Computed values

Q: What does r2SCAN+rVV10 give for PbBiBS4 (P21)?
A: The cell volume (Z = 2) is 326.3 Å³.

Task: estimate the r²SCAN result for triclinic CsW4S8 (P-1, #2).
Answer: cell volume (Z = 1) 327.2 Å³ and volume per atom 25.17 Å³

Q: What does PET-MAD-S 1.6 (machine-learned potential) give for NaCl-type BaPo?
A: The cell volume is 365.6 Å³ and the number of atoms in the cell is 8.

Q: What does r²SCAN give for orthorhombic Hf3ZrCN3 (Pmmm, #47)?
A: The cell volume (Z = 1) is 94.94 Å³.

Task: estimate the GGA-PBEsol result for inverse Heusler Mn2NiSi (remark: not the ground state).
Answer: cell volume 175.8 Å³ and number of atoms in the cell 16

Q: What does r²SCAN give for hexagonal TiAgZn (P63/mmc, #194)?
A: The cell volume (6 atoms) is 94.38 Å³ and the volume per atom is 15.73 Å³.

Q: What does rVV10 give for monoclinic AsSF (P21, #4)?
A: The cell volume is 116.8 Å³, the number of atoms in the cell is 6 and the volume per atom is 19.47 Å³.

Q: What does LDA give for α-GeSe (Pnma)?
A: The cell volume is 174.1 Å³, the number of formula units Z is 4 and the volume per atom is 21.76 Å³.

Q: What does GGA-PBE give for Ta2VMoP4 (Pm)?
A: The cell volume (Z = 1) is 121.8 Å³.

Task: estimate the r²SCAN result for tetragonal RhNiCu (P4mm, #99).
Answer: cell volume 72.64 Å³ and number of formula units Z 2

Task: estimate the r2SCAN+rVV10 result for rhombohedral Zn2SeTe (R3m, #160).
Answer: cell volume (hexagonal axes) 605.4 Å³ and number of formula units Z 6

Q: What does r²SCAN give for CaRuP (P4/nmm)?
A: The cell volume (6 atoms) is 110.8 Å³.

Q: What does GGA-PBEsol give for Mg5PdGa (P4/mmm)?
A: The cell volume is 138.9 Å³ and the number of formula units Z is 1.

Task: estimate the HSE result for CaYCo2Al (Imm2) (remark: doubtful: it relaxed to a cell whose proportions differ from the given one's by over 8%).
Answer: cell volume 185.2 Å³ and number of atoms in the cell 10

Q: What does r²SCAN give for CsZnAs (C2/m)?
A: The cell volume (12 atoms) is 397.6 Å³.

Task: estimate the LDA result for HfTi2GeO8 (Cmmm).
Answer: cell volume (Z = 2) 249.8 Å³